With DFT (LDA), we obtain for Na2MoF6 (sodium molybdenum fluoride) [P-31m, trigonal] (+1.5% equibiaxial strain in (10-10)) a density of states within about 0.2 eV of the Fermi energy of 0.861 states/eV per atom, a near-E_F spin polarization of 100 % and a largest single-site spin moment (m_max) of 1.613 μB. With Ziman's formula (on r2SCAN's electron-phonon coupling, with PBEsol's spin-orbit correction), we obtain for Ba2PtIn3 [Cm] a phonon-limited TCR at 300 K (r2SCAN, including any SOC correction) of 0.340 % per K. With r2SCAN+rVV10, we obtain for the 1L MoSSe (S side down)/Ti2CCl2 interface an unrelaxed separation energy per unit area of 0.308 J/m^2, an out-of-plane spacing between the 2D layer and the electrode of 3.158 Å, a contact work function of 4.622 eV and a vacuum level (VL) shift due to the added sheet of -0.579 eV. Calculations on the Y-Rh-Ga compound YRh6Ga5 [Cmmm, orthorhombic] with DFT-r2SCAN yield a volume-normalized absorption cross section of a small nanosphere in water (400–700 nm) of 13 μm²/μm³ and a volume-normalized absorption cross section of a small nanosphere in water (700–1350 nm) of 5.7 μm²/μm³. With DFT-r2SCAN, we obtain for YPt3As (yttrium platinum arsenide) [I4mm, tetragonal] an Y 4d partial density of states at the Fermi level per eV per Y atom of 0.32, a Pt 5d partial density of states at the Fermi level per eV per Pt atom of 0.32, an As 4s partial density of states at the Fermi level per eV per As atom of 0.032 and an As 4p partial density of states at the Fermi level per eV per As atom of 0.36. With DFT-r2SCAN, we obtain for AgO8PdS2 [C2/m, monoclinic] a pressure coefficient of the band gap dE_g/dP of -9.7 meV/GPa, a calculated hydrostatic deformation potential of the gap (dE_g/dlnV) of 0.42 eV, a calculated rate of change of the minimum vertical gap with the natural logarithm of volume of -0.11 eV, a volume scaling exponent of the magnetic moment of -0.14 and a bulk modulus of 43.0 GPa. With r2SCAN+rVV10, we obtain for a monoclinic TaSe3(001)/rhombohedral MoS2(0001) junction a shortest interatomic distance across the interface of 3.13 Å and a potential step due to the interface dipole of 0.19 eV. With DFT-r2SCAN, we obtain for the La-Rh-Ir-Ga compound LaRhIr2Ga4 [R-3m, rhombohedral] a volume-normalized absorption cross section of a small nanosphere in water (400–700 nm) of 17 μm²/μm³ and a volume-normalized absorption cross section of a small nanosphere in water (700–1350 nm) of 5.7 μm²/μm³. With DFT-r2SCAN, we obtain for LaInGe (lanthanum indium germanide) [P3m1, trigonal] a maximum ρλ over the transport axes of 78.7 ×10⁻¹⁶ Ω m². With DFT-r2SCAN, we obtain for the Ag-Zn-In compound Ag12Zn3In [P4/mmm, tetragonal] a formation enthalpy of -0.02 eV per atom. Calculations on CoPdSi2 (cobalt palladium silicide) [P2_1, monoclinic] with WC (remark: doubtful: it includes the strain energy of another functional's geometry) yield a formation enthalpy of -0.47 eV per atom. With DFT-r2SCAN, we obtain for NSSc2 [P6_3/mmc, hexagonal] a formation enthalpy of -2.12 eV per atom. Calculations on the Sc-Ir compound Sc3Ir [Cmcm, orthorhombic] with DFT-r2SCAN yield a real permittivity ε′ at 633 nm of -0.41 and a dielectric loss factor ε″ at 633 nm wavelength of 18. Calculations on the Au-Ag-Al compound Au2AgAl [Cmmm, orthorhombic] with DFT-r2SCAN yield a calculated band gap E_g of 0.00 eV. Calculations on a vacancy on the N sublattice (V_{N}) in lithium borohydride monoammoniate [Pnma, orthorhombic] (reservoirs: phases into which the host would decompose) with r2SCAN+rVV10 with HSE06 band edges yield a charge-state +1 formation energy (E_F at the VB maximum) of -2.09 eV, a charge-state 0 formation energy (E_F at the VB maximum) of 2.65 eV and a charge-state -1 formation energy (E_F at the VB maximum) of 6.69 eV. With DFT-r2SCAN, we obtain for AlGeLaO5 [C2/c, monoclinic] a calculated smallest direct band-gap energy E_g,dir of 4.44 eV. With r2SCAN+rVV10, we obtain for amorphous Al23.6Si18.5O29N29 (remark: a learned potential made the glass) an optical dielectric constant of 3.43 and a static permittivity ε_s of 9.20. With DFT-r2SCAN, we obtain for CIrLaN [P4/nmm, tetragonal] an electronic density of states N(E_F) with SO coupling of 0.26 per eV per atom and a cohesive energy with SOC of 6.26 eV per atom. Calculations on Ta2Ru5B2As [P4/mbm] with DFT-r2SCAN yield a principal component of the electric field gradient at the tantalum site of 22.9 ×10²¹ V/m², an electric field gradient asymmetry η at the tantalum nucleus of 0.84, a Ta quadrupolar coupling magnitude of 1753 MHz, a maximum tantalum nuclear quadrupole resonance (NQR) frequency of 347 MHz, a principal component of the electric field gradient at the boron site of -0.26 ×10²¹ V/m² and an electric field gradient asymmetry η at the boron nucleus of 0.40. Calculations on UVCl6 (uranium vanadium chloride) [C2/m, monoclinic] with r2SCAN+U+rVV10 yield a U spin moment magnitude (with SOC) of 1.81 μB and a V spin moment magnitude (with SOC) of 2.41 μB. Calculations on the Ba-La-Ag compound BaLa5Ag6 [Cmmm, orthorhombic] with DFT-r2SCAN yield a Drude plasma energy ħΩ_p of 4.10 eV, a Fermi-surface rms average of v_F of 4.87 ×10⁵ m/s, a bulk resistivity × electron mean free path of 14.8 ×10⁻¹⁶ Ω m², a plasma frequency along the direction where it is lowest of 3.60 eV, a maximum plasma frequency of 4.48 eV and a resistivity–mean free path product along the best axis of 12.6 ×10⁻¹⁶ Ω m². Calculations on δ-Al3FeSi2 [Pbcn, orthorhombic] with DFT-r2SCAN yield a mean linear expansion coefficient α at 100 K of 4.3 10⁻⁶/K, a mean linear expansion coefficient α at 200 K of 8.8 10⁻⁶/K, a mean linear expansion coefficient α at 300 K of 10.4 10⁻⁶/K, a mean linear expansion coefficient α at 400 K of 11.1 10⁻⁶/K, a mean linear expansion coefficient α at 500 K of 11.5 10⁻⁶/K and a mean linear expansion coefficient α at 700 K of 11.8 10⁻⁶/K. Calculations on Ca4YScSe6 (calcium yttrium scandium selenide) [C2/m, monoclinic] with DFT (LDA) yield a density of states within about 0.4 eV of the Fermi energy of 0.389 states/eV per atom. Calculations on yttrium hydroxysulfate [P2_1/c, monoclinic] with DFT-r2SCAN yield a stiffness matrix element C44 of 40.0 GPa, a stiffness matrix element C55 of 35.6 GPa, a stiffness matrix element C66 of 50.3 GPa, a stiffness matrix element C15 of -4.2 GPa, a stiffness matrix element C25 of 3.3 GPa and a stiffness matrix element C35 of 1.2 GPa. Calculations on the (1 1 0) surface plane of Sr-Ag-Zn compound Sr5AgZn4 [P4/mmm, tetragonal] (5.4 Å thick layer) with DFT-HSE06 yield a calculated band gap E_g of 0.00 eV. Calculations on NbSeSi [P4/nmm, tetragonal] with r2SCAN+D3(BJ) yield a formation enthalpy of -0.77 eV per atom. Calculations on Cs3PbMn2Br9 (cesium lead manganese bromide) [P-3m1, trigonal] with DFT-HSE06 yield a calculated band gap E_g of 3.58 eV. Calculations on InAs0.8125P0.1875/InAs0.125P0.875 on InAs0.8125P0.1875(110) with HSE06 with spin–orbit coupling yield a conduction band offset ΔE_c (positive if lower in InAs0.8125P0.1875) of 0.182 eV, a valence band offset ΔE_v (positive if lower in InAs0.125P0.875) of 0.213 eV, a calculated E_g(InAs0.8125P0.1875) of 0.484 eV and a calculated E_g(InAs0.125P0.875) of 0.880 eV. Calculations on BiSbTe3 [Pmn2_1, orthorhombic] with r2SCAN+D3(BJ) yield a ρ of 6.879 g/cm3, a mean NN distance of 2.915 Å, an a-axis length of 4.292 Å, a unit-cell parameter b of 13.13 Å, a lattice constant c of 12.22 Å and a mean distance between the Te site and its first-shell neighbors of 2.988 Å. Calculations on delafossite copper indium oxide [R-3m, rhombohedral] with HSE06 with spin–orbit coupling yield an undoped electrical conductivity over relaxation time at 900 K of 0.00046 ×10¹⁸ per Ω m s. Calculations on KLiAgF6 (potassium lithium silver fluoride) [C2, monoclinic] with DFT-HSE06 yield a magnitude of the largest Ag magnetic moment within atomic spheres of 0.38 μB and a magnitude of the largest F magnetic moment within atomic spheres of 0.23 μB. With DFT-r2SCAN, we obtain for HfO4Rb2 [C2/c, monoclinic] (spin-paired calculation) a ρ of 5.48 g/cm3 and an atomisation energy per atom of 5.08 eV per atom.